DFT results

Task: estimate the GGA-PBEsol result for GeSc2Te4 [I-4m2].
Answer: cell volume 390.9 Å³ and number of formula units Z 2

Q: What does r²SCAN give for strontium orthogermanate [Pna21]?
A: The cell volume is 835.5 Å³ and the number of atoms in the cell is 56.